Computed values

Cl3 I3 Ti2 in Amm2 / r²SCAN+U+rVV10 / E_hull 49 meV/atom / volumetric mass density 3.81 g/cm³ / formation enthalpy with spin-orbit coupling -1.361 eV per atom
Ce1 Na1 Po2 in R3̄m / r²SCAN+rVV10 (remark: One compound that might be among its lowest competing phases, Ce10Po19 (structure by analogy, space group P4_2/n, with 58 atoms in its primitive cell), went uncalculated, so the energy above the hull may be too low) / E_hull 0.0 meV/atom
O13 S2 Te2 Yb2 in P1̄ / r²SCAN / E_hull 0.0 meV/atom / atomization energy per atom 4.68 eV per atom / volumetric mass density 5.22 g/cm³ / formation enthalpy with spin-orbit coupling -1.976 eV per atom
Ba1 S4 Sr1 V1 in P2₁/m / r²SCAN+rVV10 / E_hull 41 meV/atom / atomization energy per atom 4.93 eV per atom / volumetric mass density 3.70 g/cm³
MgCoGaO4 in P4122 / r²SCAN+U / E_hull 0.0 meV/atom / volumetric mass density 5.34 g/cm³
TlFe2Br8 in C2/m / r²SCAN+U+rVV10 / E_hull 71 meV/atom / volumetric mass density 4.44 g/cm³ / formation enthalpy with spin-orbit coupling -0.594 eV per atom
Ba1 Mg1 S2 in P4/nmm / r²SCAN+rVV10 / E_hull 54 meV/atom / atomization energy per atom 4.57 eV per atom / volumetric mass density 3.69 g/cm³
NASICON-type RbHf₂(PO₄)₃ / r²SCAN / E_hull 0.0 meV/atom / atomization energy per atom 6.21 eV per atom / volumetric mass density 4.57 g/cm³ / formation enthalpy with spin-orbit coupling -2.999 eV per atom; vs experiment: density = 4.62 g/cm³ (single crystal, X-ray density, X-ray diffraction)
B1 Cs2 Ga1 Se4 in C2 / r²SCAN+rVV10 / E_hull 51 meV/atom / atomization energy per atom 3.66 eV per atom / volumetric mass density 4.40 g/cm³
Cs2 F7 Tc1 in C2/c / r²SCAN / E_hull 0.0 meV/atom / atomization energy per atom 4.10 eV per atom / volumetric mass density 4.48 g/cm³
Br6 Cu1 Pu1 in C2/m / r²SCAN+U+rVV10 / E_hull 43 meV/atom / volumetric mass density 5.37 g/cm³ / formation enthalpy with spin-orbit coupling -1.125 eV per atom
C₉H₁₁Cu₂N₁₅ in P1̄ / r²SCAN+rVV10 / E_hull 306 meV/atom / atomization energy per atom 4.61 eV per atom / volumetric mass density 1.98 g/cm³